First-principles data

compound & space group & functional & result \\
\hline
BaIr2As2 & I4/mmm, no. 139 & r2SCAN+rVV10 & cell volume V 211.7 Å³; number of formula units Z 2 \\
In2SbAs & I-42d & r2SCAN+rVV10 & cell volume V 499.8 Å³; number of formula units Z 4 \\
Na3AgBr3I & Pm-3m, no. 221 & r2SCAN & cell volume V 218.9 Å³; number of atoms in the cell 8; volume per atom 27.36 Å³ \\
CdGeTe & P3m1, no. 156 & LDA & cell volume V 71.57 Å³; number of atoms in the cell 3 \\
TeMoO6 & Cmmm, no. 65 & PET-MAD-S 1.6 (machine-learned potential) & cell volume V 706.0 Å³; number of atoms in the cell 48; volume per atom 14.71 Å³ \\
Sc3Ti4Ge2N10 & P-3m1 & r2SCAN & cell volume V 204.2 Å³; number of atoms in the cell 19 \\
Rb3KBa4Ti4Nb4O24 & P3m1, no. 156 & r2SCAN & cell volume V 544.0 Å³; number of formula units Z 1 \\
Al2ZnGeO6 & R3 & PBEsol & cell volume V (hexagonal axes, 30 atoms) 274.7 Å³ \\
thallium tetrafluoroaluminate & P4/mmm, no. 123 & r2SCAN+rVV10 & cell volume V 82.44 Å³; number of formula units Z 1 \\
NaScHfO4 & Amm2 & r2SCAN & cell volume V 339.1 Å³; number of atoms in the cell 28 \\
TaNbSi4 & Cm & r2SCAN & cell volume V (12 atoms) 194.9 Å³; volume per atom 16.25 Å³ \\
scheelite-type barium tungstate & - & r2SCAN & cell volume V 404.2 Å³; number of formula units Z 4; volume per atom 16.84 Å³ \\
K2CeBiSe4 & P2/m, no. 10 & r2SCAN+rVV10 & cell volume V 244.3 Å³; number of atoms in the cell 8; volume per atom 30.54 Å³ \\
MgZn2AsClI2 & Pm, no. 6 & vdW-DF-C09 & cell volume V 199.3 Å³; number of formula units Z 1 \\
Ru3Os & P63/mmc, no. 194 & r2SCAN & cell volume V 108.9 Å³; number of atoms in the cell 8 \\
tetragonal CaTiO3 & I4/mcm & PET-MAD-S 1.6 (machine-learned potential) & cell volume V (Z = 4) 223.4 Å³ \\
Pb2CdSnTe4 & P2/m, no. 10 & WC & cell volume V (8 atoms) 253.3 Å³ \\
B2 MgAu & Pm-3m, no. 221 & MS2 & cell volume V 34.63 Å³; number of formula units Z 1 \\
ordered Ge0.125Si0.875 & Amm2, no. 38 & LDA & cell volume V (16 atoms) 320.6 Å³ \\
Pb2BiF7 & Imm2 & PBEsol & cell volume V 305.6 Å³; number of formula units Z 2 \\
PbSnBeSe3 & I4mm, no. 107 & HSEsol & cell volume V 292.5 Å³; number of atoms in the cell 12 \\
HfZr & P-6m2, no. 187 & r2SCAN & cell volume V 45.84 Å³; number of formula units Z 1; volume per atom 22.92 Å³ \\
Heusler Ni2MnGe & - & r2SCAN & cell volume V (Z = 4) 191.8 Å³; volume per atom 11.99 Å³ \\
CrO3 & Ama2 & r2SCAN+rVV10 & cell volume V 219.7 Å³; number of atoms in the cell 16 \\
Zn5S3F4 & P21212, no. 18 & r2SCAN+rVV10 & cell volume V 725.8 Å³; number of formula units Z 4 \\
Sc2IrCu & Fm-3m, no. 225 & LDA & cell volume V (Z = 4) 250.4 Å³ \\
InW3 & Fm-3m, no. 225 & r2SCAN & cell volume V (Z = 4) 270.5 Å³ \\
ordered AgSe0.5S0.5 & R-3m, no. 166 & PBE+D3 & cell volume V (hexagonal axes) 228.3 Å³; number of atoms in the cell 12 \\
Cd5HgO6 & C2/m, no. 12 & r2SCAN & cell volume V 321.9 Å³; number of atoms in the cell 24; volume per atom 13.41 Å³ \\
Sn2SiGeO8 & I-4m2, no. 119 & PBEsol & cell volume V 266.7 Å³; number of formula units Z 2 \\
HgCdSBr & Cmmm, no. 65 & revPBE & cell volume V (32 atoms) 1746 Å³ \\
platinum difluoride & Pa-3, no. 205 & PBEsol & cell volume V (Z = 4) 154.1 Å³ \\